{"compound": "SrScPd2Al4", "space_group": "Amm2", "method": "r²SCAN", "unit cell volume [Å³]": 309.3, "number of formula units Z": 2, "volume per atom [Å³]": 19.33}
{"compound": "hexagonal SnO2", "space_group": "#180", "method": "GGA-PBE", "volume of the unit cell [Å³]": 209.1, "number of atoms in the cell": 9, "volume per atom [Å³]": 23.23}
{"compound": "orthorhombic GaNi2As", "space_group": "#26", "method": "MACE-MPA-0 (machine-learned potential)", "volume of the conventional unit cell [Å³]": 110.9, "number of formula units Z": 2}
{"compound": "tetragonal Ga2SbAs", "space_group": "#115", "method": "GGA-PBE", "unit cell volume [Å³]": 214.7, "number of formula units Z": 2, "volume per atom [Å³]": 26.84}